Compound & Method & Remark & Insulator density [g/cc] & Electronic contribution to the insulator's dielectric constant \\
\hline
amorphous Dy0.8Zr0.2O1.6 on 4H-SiC & r2SCAN & a learned potential made the glass & 7.781 & 4.017 \\
4H-SiC with a Hf0.8Mg0.2O1.8 overlayer & r2SCAN & a learned potential made the glass & 8.253 & 3.931 \\
GaN with a SixGe1−xO2 (x = 0.6) overlayer & r2SCAN & a learned potential made the glass & 2.782 & 2.260 \\
amorphous Sc2Zr2O7 on GaN & r2SCAN & a learned potential made the glass & 4.495 & 4.318 \\
Si3Ge with a Mg0.6Hf0.4O1.4 overlayer & r2SCAN & a learned potential made the glass; this method failed its lab check & 6.130 & 3.437 \\
4H-SiC with a HfxSi1−xO2 (x = 0.8) overlayer & r2SCAN & a learned potential made the glass & 7.285 & 3.510 \\
4H-SiC with a Ge0.7Al0.3O1.85 overlayer & r2SCAN & a learned potential made the glass & 3.327 & 2.524 \\
4H-SiC with a Ga0.9Hf0.1O1.55 overlayer & r2SCAN & a learned potential made the glass & 5.548 & 3.504 \\